Computed values

When Zn2SeTe in P3m1 is calculated with LDA, the volume is 24.4 Å³ per atom. When the Mg-Pt-Pd-Au compound MgPtPdAu in No. 47 is calculated with r2SCAN, the volume is 15.8 Å³ per atom.